With DFT-r2SCAN, we obtain for AlMg14Sb in P-6m2 a unit cell volume of 353.6 Å³, a number of atoms in the cell of 16 and a volume per atom of 22.10 Å³.
Calculations on Tm2Ir3Ga9 in Cmcm with DFT-r2SCAN yield a unit cell volume (56 atoms) of 912.2 Å³.
Calculations on SnZrSb in Fddd with DFT-r2SCAN yield a unit cell volume (Z = 16) of 1189 Å³.
With DFT-PBEsol, we obtain for LiAu6V in P4/mmm a unit cell volume of 132.1 Å³ and a number of atoms in the cell of 8.
Calculations on MgCr2O4 in I41/amd with DFT-PBE yield a unit cell volume of 295.2 Å³ and a number of formula units Z of 4.
With PBEsol+D3(BJ), we obtain for Al2BaH2 in P-3m1 a unit cell volume (5 atoms) of 84.07 Å³.
Calculations on PbSnSi2O8 in P2/m with N12 yield a unit cell volume (Z = 1) of 121.8 Å³.
Calculations on monoclinic InSe in C2/m with rev-vdW-DF2 yield a unit cell volume of 213.7 Å³, a number of atoms in the cell of 8 and a volume per atom of 26.71 Å³.
Calculations on tetragonal rutile VO2 with DFT-PBEsol yield a unit cell volume of 57.67 Å³ and a number of atoms in the cell of 6.
Calculations on GaPb2SbO6 in P4/mmm with AM05 yield a unit cell volume of 125.6 Å³, a number of formula units Z of 1 and a volume per atom of 12.56 Å³.
With DFT-r2SCAN, we obtain for SnCs4F3 in I-43m a unit cell volume (Z = 8) of 2099 Å³.
Calculations on hcp Pd in P63/mmc with DFT-PBE yield a unit cell volume (2 atoms) of 30.75 Å³.